With r2SCAN, with a whole hole, we obtain for orthorhombic yttrium cobalt silicide (YCoSi2) in Cmcm (element: Si, hole: whole) an energy of the first inflection in the silicon K-edge XANES in the full core-hole (FCH) approximation of 1838.8 eV, a photon energy of the first Si K-edge NEXAFS peak (FCH) of 1844.6 eV, a Si K-edge XANES first-peak cross section (full core hole) of 0.174 Mb and a photon energy of the most intense Si 1s NEXAFS resonance with a full core hole of 1844.6 eV.